DFT results

DFT (r2SCAN) run on stronalsite (Na2SrAl4Si4O16) finished: volume of the conventional unit cell = 1391 Å³, number of atoms in the cell = 108
PET-OMat-S (machine-learned potential) run on HfNiSi (P4/nmm, No. 129) finished: volume of the conventional unit cell (6 atoms) = 89.27 Å³
r2SCAN+rVV10 run on CuAgCl8 (C2) finished: volume of the conventional unit cell = 529.6 Å³, number of atoms in the cell = 20
SevenNet-0 (machine-learned potential) run on NaHS (I4/m) finished: volume of the conventional unit cell = 452.2 Å³, number of formula units Z = 8
DFT (r2SCAN) run on Al6N3As2Sb (Cm, No. 8) finished: volume of the conventional unit cell = 392.9 Å³, number of atoms in the cell = 24, volume per atom = 16.37 Å³
DFT (r2SCAN) run on ZnTiO3 (Imma, No. 74) finished: volume of the conventional unit cell = 888.0 Å³, number of formula units Z = 16, volume per atom = 11.10 Å³
DFT (r2SCAN) run on zinc-blende InP (F-43m, No. 216) finished: volume of the conventional unit cell = 206.1 Å³, number of atoms in the cell = 8
PET-OMAD-S (machine-learned potential) run on Sc4MoAl3 (Fmmm) finished: volume of the conventional unit cell (32 atoms) = 594.4 Å³, volume per atom = 18.57 Å³